DFT results

We ran DFT (r2SCAN) on AlVTi2 [P4/mmm, #123] and found that its electric field gradient Vzz at Ti is 0.12 ×10²¹ V/m², its electric field gradient asymmetry η at the titanium nucleus is 0.00, its magnitude of the Ti quadrupole coupling constant is 0.744 MHz, its highest pure quadrupole resonance frequency of titanium is 0.159 MHz, its electric field gradient Vzz at V is 2.36 ×10²¹ V/m² and its electric field gradient asymmetry η at the vanadium nucleus is 0.00.

When conduction electrons in CaS3O10 [P21/c, #14] is calculated with HSE06 with spin–orbit coupling, the Seebeck coefficient (1e+18 cm⁻³ doping, 300 K) is -470 uV/K, the Seebeck coefficient (1e+19 cm⁻³ doping, 300 K) is -275 uV/K, the Seebeck coefficient (1e+20 cm⁻³ doping, 300 K) is -106 uV/K and the Seebeck coefficient (1e+21 cm⁻³ doping, 300 K) is 7 uV/K.